DFT results

PBE gives hexagonal FeY6Sb2 [No. 189] a magnetic moment of 0.54 μB per formula unit.
PBEsol gives trigonal CoIrLaO6 [No. 149] (remark: other calculations of this phase find no net moment) a magnetic moment of 2.70 μB per formula unit.
PBE predicts that Ce2C3 [I-43d] has a magnetic moment of 0.00 μB per formula unit.
r2SCAN gives Ti2Mn3Ge [R-3m] a magnetic moment of 1.05 μB per formula unit.
r2SCAN+rVV10 gives trigonal BaGe4O9 [No. 150] a magnetic moment of 0.00 μB per formula unit.
r2SCAN+rVV10 predicts that rhombohedral Tl2Ge2Te3 [No. 166] has a magnetic moment of 0.00 μB per formula unit.
PBEsol gives tetragonal Lu2Ba3O5Se [No. 123] a magnetic moment of 0.00 μB per formula unit.
SOGGA predicts that Pt6CoAl2 [Fmmm] (remark: another spin order may be lower) has a magnetic moment of 1.94 μB per formula unit.